Computed values

According to r2SCAN with HSE06 band edges, La on Si(001) has a Schottky barrier to the conduction band of 0.16 eV and a Schottky barrier to the valence band of 0.96 eV. In the lab, La on Si shows a Schottky barrier for electrons of 0.4 eV (n-type) and a Schottky barrier for holes of 0.7 eV (p-type).
At the r2SCAN+rVV10 with HSE06 band edges level, aluminum(110)/barium hydride (100) (remark: this method failed a lab check: a barrier's change between two metals on one substrate) shows a Schottky barrier to the conduction band of 1.02 eV and a Schottky barrier to the valence band of 2.86 eV.
At the r2SCAN with HSE06 band edges level, TiC on diamond(110) (remark: this method failed its lab check) shows a Schottky barrier to the conduction band of 4.19 eV and a Schottky barrier to the valence band of 1.11 eV.
At the r2SCAN+rVV10 with HSE06 band edges level, TiAlN2(001) [rock salt (100)]/hexagonal copper(I) iodide (10-10) (remark: this method failed a lab check: a barrier's change between two metals on one substrate) shows a Schottky barrier to the conduction band of 1.08 eV and a Schottky barrier to the valence band of 1.51 eV.
According to r2SCAN+rVV10 with HSE06 band edges, ruthenium(0001) in contact with β-YF3-structured yttrium fluoride (111) has a Schottky barrier to the conduction band of 4.14 eV.
At the r2SCAN+rVV10 with HSE06 band edges level, ML hafnium diselenide on a niobium(100) electrode (remark: this method failed a lab check: a barrier's change between two contacts, against spectra) shows a Schottky barrier to the conduction band of 0.381 eV and a Schottky barrier to the valence band of 0.756 eV.
According to r2SCAN+rVV10 with HSE06 band edges, niobium arsenide (101)/AgCu2PS4(110) (remark: this method failed a lab check: a barrier's change between two metals on one substrate) has a Schottky barrier to the conduction band of 1.57 eV and a Schottky barrier to the valence band of 0.927 eV.
According to r2SCAN+rVV10 with HSE06 band edges, Fm-3m HoAs(100) on R-3m CaCN2(01-12) (remark: this method failed a lab check: a barrier's change between two metals on one substrate; 4f levels left out) has a Schottky barrier to the conduction band of 2.15 eV and a Schottky barrier to the valence band of 2.70 eV.
According to r2SCAN with hybrid band edges, amorphous P2Si2O9 on GaN (remark: a learned potential made the glass; this method failed a lab check: barrier for electrons) has a conduction band offset (insulator relative to the semiconductor) of 4.27 eV.
According to r2SCAN+rVV10 with HSE06 band edges, Pm-3m ErMg(110) on Ama2 Sr2GeSe4(100) (remark: this method failed a lab check: a barrier's change between two metals on one substrate; 4f levels left out) has a Schottky barrier to the conduction band of 0.0459 eV and a Schottky barrier to the valence band of 2.59 eV.
According to r2SCAN+rVV10 with HSE06 band edges, Rh(111) on LiTaO3(10−10) (lithium niobate structure) has a Schottky barrier to the conduction band of 1.87 eV.
At the r2SCAN+rVV10 with HSE06 band edges level, silver(111) in contact with antifluorite-structured sodium oxide (111) shows a Schottky barrier to the conduction band of 2.49 eV.
At the r2SCAN+rVV10 with HSE06 band edges level, aluminum(110)/barium bismuthate (10-1) (remark: this method failed a lab check: a barrier's change between two metals on one substrate) shows a Schottky barrier to the conduction band of -0.329 eV and a Schottky barrier to the valence band of 0.917 eV.
At the r2SCAN level, Cl as an interstitial at the interface of NiSi0.5Ge0.5(010) on Si0.5Ge0.5(001) (1.62×10¹⁴ per cm²) (remark: a lone dopant may differ; an idealized interface; this method failed its lab check) shows an electron barrier height of 0.39 eV and a hole Schottky barrier height of 0.21 eV.
According to r2SCAN with HSE06 band edges, tantalum on top of gallium antimonide (100) (remark: this method failed a lab check: a barrier's change between two contacts on one III–V crystal; this method failed a lab check: a barrier's change between two nitrides or other such compounds on Si or Ge) has a Schottky barrier to the conduction band of 0.479 eV and a Schottky barrier to the valence band of 0.0581 eV.
According to r2SCAN+rVV10 with HSE06 band edges, palladium(110)/thorium oxysulfide (001), fit 2 (remark: this method failed a lab check: a barrier's change between two metals on one substrate) has a Schottky barrier to the conduction band of 0.0342 eV and a Schottky barrier to the valence band of 1.81 eV.